Within r2SCAN, rhombohedral ZnRh₄Zr₂Mg [No. 166] is found to have a convex hull distance ΔE_hull of 3 meV atom⁻¹, a cohesion energy of 5.39 eV atom⁻¹, a DOS at the Fermi level of 0.21 per eV per atom, a bare linear specific-heat coefficient γ_b of 3.92 mJ/(mol K²) and a density ρ of 9.03 g/cm3.

hexagonal Ga₂CuHf₆ [No. 189] was studied in r2SCAN, where its convex hull distance ΔE_hull equals 34 meV atom⁻¹, its cohesion energy equals 5.63 eV atom⁻¹, its DOS at the Fermi level equals 0.71 per eV per atom, its bare linear specific-heat coefficient γ_b equals 15.12 mJ/(mol K²), its density ρ equals 12.13 g/cm3 and its formation enthalpy with spin-orbit coupling equals -0.330 eV atom⁻¹.

Within r2SCAN, cubic Zn₄RuSc [No. 216] is found to have a convex hull distance ΔE_hull of 0.0 meV atom⁻¹, a cohesion energy of 3.06 eV atom⁻¹, a DOS at the Fermi level of 0.60 per eV per atom, a bare linear specific-heat coefficient γ_b of 8.46 mJ/(mol K²) and a density ρ of 7.88 g/cm3.

Within PBEsol+DMFT, cubic InNi₂Sc [No. 225] is found to have an electronic specific-heat coefficient γ of 7.172 mJ/(mol K²).

amorphous Sb55Ga11Se18Te16 was studied in r²SCAN+rVV10 (remark: a learned potential made the glass), where its vibrational entropy at 300 K equals 5.53 k_B per atom and its zero-point energy equals 20.6 meV atom⁻¹.

cubic SnPd₄Ag [No. 216] was studied in PBEsol+DMFT, where its electronic specific-heat coefficient γ equals 8.142 mJ/(mol K²).

Within PBEsol+DMFT, orthorhombic Ag₃PdNi₄ [No. 69] is found to have an electronic specific-heat coefficient γ of 134.88 mJ/(mol K²).

CrGeSe3 [R-3] was studied in r²SCAN+rVV10, where its isochoric molar heat capacity at 50 K equals 34.0 J/(mol K), its isochoric molar heat capacity at 100 K equals 75.5 J/(mol K), its isochoric molar heat capacity at 200 K equals 107.5 J/(mol K), its isochoric molar heat capacity at 298 K equals 116.5 J/(mol K), its isochoric molar heat capacity at 600 K equals 122.5 J/(mol K) and its isochoric molar heat capacity at 1000 K equals 124.0 J/(mol K).

Within PBEsol+DMFT, CaLaIrNi [Amm2] is found to have an electronic specific-heat coefficient γ of 5.368 mJ/(mol K²).

rhombohedral BaNi₂P₂O₈ [No. 148] was studied in r²SCAN+U, where its S_vib(50 K) equals 16 J/(mol K), its S_vib(100 K) equals 57 J/(mol K), its S_vib(200 K) equals 148 J/(mol K), its S_vib(298 K) equals 226 J/(mol K), its S_vib(600 K) equals 406 J/(mol K) and its S_vib(1000 K) equals 558 J/(mol K).

Within r2SCAN, Sc4AlSnN2 [P-6m2] is found to have a convex hull distance ΔE_hull of 103 meV atom⁻¹, a cohesion energy of 5.39 eV atom⁻¹, a DOS at the Fermi level of 0.43 per eV per atom, a bare linear specific-heat coefficient γ_b of 8.08 mJ/(mol K²), a density ρ of 4.44 g/cm3 and a formation enthalpy with spin-orbit coupling of -1.320 eV atom⁻¹.

Within r2SCAN, rhombohedral Os₃NiYb₂ [No. 166] is found to have a convex hull distance ΔE_hull of 0.0 meV atom⁻¹, a cohesion energy of 5.76 eV atom⁻¹, a DOS at the Fermi level of 1.19 per eV per atom, a bare linear specific-heat coefficient γ_b of 16.80 mJ/(mol K²), a density ρ of 16.06 g/cm3 and a formation enthalpy with spin-orbit coupling of -0.301 eV atom⁻¹.

A (0 0 1)-oriented surface of orthorhombic NiCaSi₂ [No. 63] (film thickness 7.8 Å) was studied in PBEsol+DMFT, where its electronic specific-heat coefficient γ equals 5.692 mJ/(mol K²).

orthorhombic Zn₄SrBa [No. 44] was studied in r2SCAN, where its convex hull distance ΔE_hull equals 25 meV atom⁻¹, its cohesion energy equals 1.83 eV atom⁻¹, its DOS at the Fermi level equals 0.52 per eV per atom, its bare linear specific-heat coefficient γ_b equals 7.32 mJ/(mol K²) and its density ρ equals 5.46 g/cm3.

trigonal CuYTeS [No. 156] (element: Cu) was studied in a learned potential, harmonic, on a structure that the potential relaxed and DFT didn't, where its ω_upper/ω_lower of the lowest phonon gap (MLIP, 1 if none) equals 1.19, its vibrational zero-point energy calculated with a machine learning force field equals 28.1 meV atom⁻¹, its MLIP vibrational entropy S_vib at 298 K equals 150.4 J/(mol K), its average vibrational frequency of Cu from a machine-learning potential equals 115 cm^-1 and its 1D u_rms (Cu, 298 K, ML potential) equals 0.139 angstrom.

tetragonal Ir₃CoCa₂Ge₄ [No. 115] was studied in r2SCAN, where its convex hull distance ΔE_hull equals 68 meV atom⁻¹, its cohesion energy equals 5.16 eV atom⁻¹, its DOS at the Fermi level equals 0.43 per eV per atom, its bare linear specific-heat coefficient γ_b equals 10.1 mJ/(mol K²), its density ρ equals 9.50 g/cm3 and its formation enthalpy with spin-orbit coupling equals -0.574 eV atom⁻¹.

tetragonal SnSr₅Ge₂ [No. 140] was studied in r2SCAN, where its convex hull distance ΔE_hull equals 0.0 meV atom⁻¹, its cohesion energy equals 3.23 eV atom⁻¹, its DOS at the Fermi level equals 0.11 per eV per atom, its bare linear specific-heat coefficient γ_b equals 2.08 mJ/(mol K²), its density ρ equals 4.23 g/cm3 and its formation enthalpy with spin-orbit coupling equals -0.733 eV atom⁻¹.

Sr2PtGa3 [Fmmm] was studied in r2SCAN, where its convex hull distance ΔE_hull equals 58 meV atom⁻¹, its cohesion energy equals 3.67 eV atom⁻¹, its DOS at the Fermi level equals 0.55 per eV per atom, its bare linear specific-heat coefficient γ_b equals 7.74 mJ/(mol K²), its density ρ equals 6.40 g/cm3 and its formation enthalpy with spin-orbit coupling equals -0.691 eV atom⁻¹.

Experiment gives NbSe2 (P63/mmc) a Sommerfeld coefficient of 20.49 mJ/(mol K²). Within PBEsol+DMFT, hexagonal niobium diselenide (NbSe2) [No. 194] is found to have an electronic specific-heat coefficient γ of 5.868 mJ/(mol K²).

Within r2SCAN, cubic CoMnVSi [No. 216] is found to have a convex hull distance ΔE_hull of 85 meV atom⁻¹, a cohesion energy of 4.72 eV atom⁻¹, a DOS at the Fermi level of 0.52 per eV per atom, a bare linear specific-heat coefficient γ_b of 4.88 mJ/(mol K²) and a density ρ of 7.21 g/cm3.

Experiment gives Ti0.5Nb0.5 (alloy, Im-3m) a Sommerfeld coefficient of 10.66 mJ/(mol K²) (low-temperature specific heat). orthorhombic NbTi [No. 59] was studied in PBEsol+DMFT, where its electronic specific-heat coefficient γ equals 9.900 mJ/(mol K²).

triclinic VTa₂F₁₂ [No. 2] was studied in r²SCAN+U+rVV10, where its S_vib(50 K) equals 45 J/(mol K), its S_vib(100 K) equals 125 J/(mol K), its S_vib(200 K) equals 270 J/(mol K), its S_vib(298 K) equals 382 J/(mol K), its S_vib(600 K) equals 614 J/(mol K) and its S_vib(1000 K) equals 798 J/(mol K).

Within r2SCAN, cubic Rh₇Sc₄Ge₆ [No. 229] is found to have a S_vib(50 K) of 36 J/(mol K), a S_vib(100 K) of 155 J/(mol K), a S_vib(200 K) of 376 J/(mol K), a S_vib(298 K) of 529 J/(mol K), a S_vib(600 K) of 814 J/(mol K) and a S_vib(1000 K) of 1028 J/(mol K).

YCo6P4 [P-6m2] was studied in r2SCAN, where its convex hull distance ΔE_hull equals 33 meV atom⁻¹, its cohesion energy equals 4.87 eV atom⁻¹, its DOS at the Fermi level equals 0.31 per eV per atom, its bare linear specific-heat coefficient γ_b equals 8.1 mJ/(mol K²) and its density ρ equals 7.30 g/cm3.

hexagonal PbTlHf₁₂Ge₄C₆ [No. 174] was studied in r²SCAN, harmonic, where its edge wavenumber ratio ν_high/ν_low for the first gap in the r2SCAN lattice vibration spectrum (1 in the absence of a gap) equals 1.16, its r2SCAN-calculated energy of zero-point motion equals 45.6 meV atom⁻¹ and its r²SCAN-calculated S_vib at 298 K equals 718 J/(mol K).

LiRuF6 [R-3] was studied in r2SCAN, where its isochoric molar heat capacity at 50 K equals 32.8 J/(mol K), its isochoric molar heat capacity at 100 K equals 76.8 J/(mol K), its isochoric molar heat capacity at 200 K equals 132.0 J/(mol K), its isochoric molar heat capacity at 298 K equals 159.2 J/(mol K), its isochoric molar heat capacity at 600 K equals 187.2 J/(mol K) and its isochoric molar heat capacity at 1000 K equals 195.2 J/(mol K).

Within r2SCAN, monoclinic Ru₂Ca₂BP₂ [No. 12] is found to have a convex hull distance ΔE_hull of 53 meV atom⁻¹, a cohesion energy of 5.14 eV atom⁻¹, a DOS at the Fermi level of 0.29 per eV per atom, a bare linear specific-heat coefficient γ_b of 4.76 mJ/(mol K²) and a density ρ of 4.74 g/cm3.

rhombohedral WNbS₃Se [No. 160] was studied in PBEsol+DMFT, where its electronic specific-heat coefficient γ equals 7.554 mJ/(mol K²).

cubic copper tantalum telluride (Cu3TaTe4) [No. 215] was studied in r²SCAN+rVV10, where its isochoric molar heat capacity at 50 K equals 80.0 J/(mol K), its isochoric molar heat capacity at 100 K equals 146.4 J/(mol K), its isochoric molar heat capacity at 200 K equals 183.2 J/(mol K), its isochoric molar heat capacity at 298 K equals 192.0 J/(mol K), its isochoric molar heat capacity at 600 K equals 197.6 J/(mol K) and its isochoric molar heat capacity at 1000 K equals 199.2 J/(mol K).

Within r2SCAN, orthorhombic SiSn [No. 58] is found to have a lowest optical phonon frequency at Γ (imaginary shown as negative) of 53.12 cm^-1, a coefficient of linear expansion at 300 K averaged over the three principal axes of 4.550 ppm/°C, a mode-averaged Grüneisen parameter at T = 300 K of 0.637, an isobaric heat capacity C_p at T = 300 K of 44.56 J/(mol K) and a S(298.15 K) of 60.84 J/(mol K).

Within r2SCAN, orthorhombic Ga₂AuMgSr [No. 44] is found to have a convex hull distance ΔE_hull of 27 meV atom⁻¹, a cohesion energy of 3.10 eV atom⁻¹, a DOS at the Fermi level of 0.40 per eV per atom, a bare linear specific-heat coefficient γ_b of 4.75 mJ/(mol K²), a density ρ of 6.74 g/cm3 and a formation enthalpy with spin-orbit coupling of -0.589 eV atom⁻¹.

A (1 0 1)-oriented surface of tetragonal Ni₄Co₂Zr [No. 139] (film thickness 3.7 Å) was studied in PBEsol+DMFT, where its electronic specific-heat coefficient γ equals 124.39 mJ/(mol K²).